First-principles data

| Crystal | Space group | Theory | Remark | Result |
|---|---|---|---|---|
| Ta2ScS4 | Imm2, orthorhombic | DFT-r2SCAN | - | unit cell volume 257.2 Å³; number of atoms in the cell 14 |
| CdSe | Fm-3m, cubic | vdW-DF-C09 | - | unit-cell volume 180.6 Å³; number of formula units Z 4 |
| Y6AsPSe4 | C2/m | HSE12s | - | unit cell volume (24 atoms) 567.6 Å³ |
| TiPbBi2O6 | Pmm2, orthorhombic | MACE-MPA-0 (machine-learned potential) | - | unit-cell volume 186.0 Å³; number of formula units Z 1; volume per atom 18.60 Å³ |
| In2GaBAs4 | P3m1, trigonal | DFT-r2SCAN | - | unit cell volume (Z = 1) 186.5 Å³ |
| ThCN | C2/m, monoclinic | SevenNet-l3i5 (machine-learned potential) | - | volume of the unit cell (12 atoms) 204.3 Å³ |
| IrMn2 | Cmcm, orthorhombic | DFT-r2SCAN | - | cell volume V 165.8 Å³; number of formula units Z 4 |
| CuTa3 | Pm-3m, cubic | PET-OMat-S (machine-learned potential) | - | cell volume 67.41 Å³; number of formula units Z 1 |
| TiCoLi2O4 | C2/m, monoclinic | CHGNet 0.3.0 (machine-learned potential) | - | unit cell volume 149.8 Å³; number of atoms in the cell 16 |
| Cd3Fe8Ba | I4_1/amd, tetragonal | DFT-PBE | - | volume of the unit cell 831.4 Å³; number of formula units Z 4; volume per atom 17.32 Å³ |
| Ge2Sb2SeTe4 | Cm, monoclinic | MACE-MPA-0 (machine-learned potential) | - | volume of the conventional unit cell 568.0 Å³; number of formula units Z 2; volume per atom 31.56 Å³ |
| PtIrBa4 | R-3m, rhombohedral | DFT-r2SCAN | - | conventional cell volume (hexagonal axes, Z = 3) 809.3 Å³ |
| La2SbSe | C2/m, monoclinic | DFT (LDA) | - | conventional cell volume (8 atoms) 241.0 Å³; volume per atom 30.12 Å³ |
| monoclinic MnBiO3 | C2/c, monoclinic | r2SCAN+U+rVV10 | - | volume of the unit cell 491.2 Å³; number of atoms in the cell 40; volume per atom 12.28 Å³ |
| HfTiS3Se | Pm | r2SCAN+D3(BJ) | - | unit cell volume 128.2 Å³; number of formula units Z 1 |
| zinc-blende ScN | - | DFT-PBEsol | - | unit cell volume (8 atoms) 113.4 Å³ |
| MnNbSi | P-62m, hexagonal | DFT-r2SCAN | - | cell volume (9 atoms) 129.2 Å³ |
| AuKTe | P6_3/mmc, hexagonal | DFT-PBE | - | conventional cell volume (6 atoms) 197.0 Å³ |
| In5Pt11 | P2/m, monoclinic | DFT-r2SCAN | - | volume of the unit cell 264.5 Å³; number of formula units Z 1; volume per atom 16.53 Å³ |
| MoZr2N | Immm | PET-MAD-S 1.6 (machine-learned potential) | - | volume of the unit cell 131.4 Å³; number of formula units Z 2; volume per atom 16.42 Å³ |
| LiO | P-6m2, hexagonal | optB88-vdW | - | volume of the unit cell (4 atoms) 33.33 Å³; volume per atom 8.332 Å³ |
| MoVTe4 | P2/m, monoclinic | rVV10 | doubtful | conventional cell volume 158.8 Å³; number of formula units Z 1 |
| Te2Se7 | P1, triclinic | DFT-PBEsol | - | cell volume (Z = 1) 230.6 Å³ |
| Pt9FeMn2 | P4/mmm, tetragonal | DFT-r2SCAN | - | unit cell volume 178.3 Å³; number of formula units Z 1; volume per atom 14.86 Å³ |